[r2SCAN] Mg2ZnIn (P4/mmm, No. 123), (100) slab, terminated by a half-occupied layer of ZnIn, with 2 Mg beneath: mean of the two principal surface stresses (tension positive) = 1.2 N/m
[r²SCAN+rVV10 shifted to the HSE06 gap] RaLaCuS3 (Cmcm, No. 63): computed energy difference ΔE (absorption onset minus band gap) = 0.54 eV, E_onset (direct absorption, α = 10/μm) = 3.88 eV, α_dir(589 nm) = 0.00 per μm, ideal solar cell efficiency η (thickness L = 0.5 μm, direct absorption) = 5.1 %